{"compound": "orthorhombic Al₆Ni₅O₁₄", "space_group": "Pmma", "method": "DFT-r2SCAN", "net spin moment [Bohr magnetons per atom]": 0.00}
{"compound": "monoclinic Co₅FeTi₇", "space_group": "Cm", "method": "DFT-r2SCAN", "remark": "doubtful", "net spin moment [Bohr magnetons per atom]": 0.18}